{"formula": "Sc2Ru3Si4", "sg": "C2/c", "xc": "DFT-r2SCAN", "unscreened plasma energy of free electrons [eV]": 1.11, "least unscreened plasma energy over polarisations [eV]": 1.01, "lowest plasmon [eV]": 20.42, "sunlight absorbed by an opaque piece [%]": 51, "daylight through a 10 nm film [%]": 19, "width of hyperbolic range [eV]": 0.00}